{"formula": "BaCu2Sb2(111)", "sg": "No. 129", "xc": "r2SCAN meta-GGA", "work function [eV]": 3.76}